orthorhombic Ni4Co (Immm) by PBEsol+DMFT => Sommerfeld coefficient 111.05 mJ/(mol K²)
orthorhombic CdPd2Pt2 (Immm) by PBEsol+DMFT => Sommerfeld coefficient 9.745 mJ/(mol K²)
Cu3Au-type Ni3Pt, -1% biaxial strain in the (111) plane by PBEsol+DMFT => Sommerfeld coefficient 36.188 mJ/(mol K²)
Zr2Mn3In (R-3m), at 5 GPa by PBEsol+DMFT => Sommerfeld coefficient 33.684 mJ/(mol K²)
orthorhombic Al5Ti (Cmmm), (010) facet, 12.5 Å film by PBEsol+DMFT => Sommerfeld coefficient 8.076 mJ/(mol K²)
monoclinic GaZn2Rh (P2_1/m), -1% biaxial strain in the (001) plane by PBEsol+DMFT => Sommerfeld coefficient 3.400 mJ/(mol K²)
Al4RhIr, (010) film, about 7 Å thick (on the ordered crystal's own axes), with Pt for the outermost Al by PBEsol+DMFT => Sommerfeld coefficient 12.180 mJ/(mol K²)
LaY2Fe9 (R-3m) by PBEsol+DMFT => Sommerfeld coefficient 345.7 mJ/(mol K²)